Formula, Symmetry, Theory, Change in DFT band gap on going to the rutile structure [eV], Volume difference of the rutile phase relative to the original structure [%]
orthorhombic CaCl2, Pnnm, the relaxation of a second structure type (r2SCAN), -0.10, 1.4